DFT results

Compound	Symmetry	Method	Remark	Result
Sr3Ca3As4P2	No. 189	r2SCAN	signs depend on the cell's orientation	second-harmonic coefficient (d11) 4.52 pm/V
C2H3InO5	No. 122	r2SCAN	signs depend on the cell's orientation	second-harmonic coefficient (d14) 0.11 pm/V
Pb3TiO6	Cmc21	r2SCAN	signs depend on the cell's orientation	second-harmonic coefficient (d31) 27.2 pm/V; second-harmonic coefficient (d33) 15.7 pm/V; second-harmonic coefficient (d32) 6.69 pm/V
Ag2MgGeO4	No. 82	r2SCAN	signs depend on the cell's orientation	second-harmonic coefficient (d14) -28.2 pm/V; second-harmonic coefficient (d31) 0.77 pm/V